Ca2NCl (calcium nitride chloride) [R-3m] / DFT (r2SCAN) / highest phonon frequency: 520 cm-1 / highest longitudinal phonon frequency at gamma: 519 cm-1 / mean phonon frequency: 239 cm-1 / Debye temperature of the mean phonon frequency: 459 K / widest phonon gap: 0 cm-1 / zero point energy: 44.5 meV/atom
alunite (KAl3(SO4)2(OH)6) / PBE0 / Debye temperature: 636 K
InV4Se8 [R-3m] / DFT (r2SCAN) / states at the Fermi level per eV per atom of its element (In 5s): 0.11 / states at the Fermi level per eV per atom of its element (In 5p): 0.035 / states at the Fermi level per eV per atom of its element (V 3d): 0.78 / states at the Fermi level per eV per atom of its element (Se 4p): 0.23
Ca3Rh4Sn4 [I-43m], (211)-oriented surface / DFT (r2SCAN) / surface energy: 1.1 J/m²
BaB2H6 [R3m] / r2SCAN+rVV10 / electron mass (in the ab plane): 0.65 m_e / electron mass (along c): 12 m_e
Sr3Ag2Al7 [R-3m], (10-11)-oriented surface, top layer Sr, then Al, Sr and Ag / DFT (r2SCAN) / work function: 2.4 eV
Cu2MgSiS4 [I-42m] / r2SCAN+rVV10 (remark: with most of the surface rearranged) / elongation of the equilibrium shape: 1 / flatness of the equilibrium shape: 1.31 / share of the equilibrium shape on its main form of face: 28 % / mean surface energy of the equilibrium shape: 0.77 J/m² / formation energy of a 5 nm particle: -0.734 eV per atom / sphericity of the equilibrium shape: 0.95
La2YRhPd2Sn3 [Amm2] / DFT (r2SCAN) / mean Bader basin volume (La): 21.8 Å³ / mean Bader basin volume (Y): 16.3 Å³ / mean Bader basin volume (Rh): 21.5 Å³ / mean Bader basin volume (Pd): 25.3 Å³ / mean Bader basin volume (Sn): 24.9 Å³
Tl2O (thallium(I) oxide) [R-3m] / r2SCAN+rVV10 / field gradient Vzz (O): -1.34 ×10²¹ V/m² / field gradient's asymmetry (O): 0.00 / quadrupole coupling size (O): 0.826 MHz / highest NQR line (O): 0.248 MHz
ZrMn4Ge6 [Fmm2] / DFT (r2SCAN) / log moment slope with log volume: 2.35 / hydrostatic bulk modulus: 97.8 GPa
Gd5Lu3O12 [I2_12_12_1] / r2SCAN and HSE06 (remark: signs depend on the cell's orientation) / piezoelectric strain coefficient (d14): 0.1 pC/N / piezoelectric strain coefficient (d25): 0.2 pC/N / piezoelectric strain coefficient (d36): 0.5 pC/N
Sc3MgRh4 [Im-3m], (110) surface / DFT (r2SCAN) / surface energy: 1.8 J/m²
Ge4SiS6 [Cc] / r2SCAN and r2SCAN+rVV10 / static dielectric constant: 13
TiB [Pnma], Pb substituting for Ti, 12.5% Pb / HISS / density of states within about 0.4 eV of the Fermi level: 0.304 states/eV per atom
Ca2LaAu2 [Pmmn] / DFT (r2SCAN) / interband ε2 (3 eV): 2.5 / interband ε2 (5 eV): 7.5
AlPaTiO6 [P-31c] / DFT (r2SCAN) / energy above hull: 14 meV/atom / cohesive energy: 7.03 eV/atom / density: 6.54 g/cm³ / formation energy with spin-orbit coupling: -3.524 eV/atom